DFT results

Within r²SCAN, Ru2ZnAl2 (space group No. 107) is found to have a shear modulus of 95 GPa and a Young's modulus of 243 GPa. Within r2SCAN+rVV10, CoTaTe3 (space group P21/m) is found to have a volume of 25.9 Å³/atom. Within r²SCAN, BaSr2MgSi2O8 (space group No. 164) (temp. 600 K) is found to have a median free path (heat carriers) of 1.2 nm, a median speed (heat carriers) of 2.4 km/s and a median lifetime (heat carriers) of 0.65 ps. Within r2SCAN+rVV10, I-42d AgInTe2(001) on I4/mmm Sr4P2O(001) is found to have a work of separation of 1.25 J/m², a shortest distance across of 2.51 Å and an interface dipole of 1.99 eV.